Calculated properties

With r²SCAN+rVV10 with HSE06 band edges, we obtain for fcc Al(111) on top of vacancy-ordered double perovskite Cs2ZrCl6(110), lattice match 2 (remark: this method failed a lab check: a barrier's change between two metals on one substrate) an n-type SBH of 0.627 eV and a p-type SBH of 4.30 eV.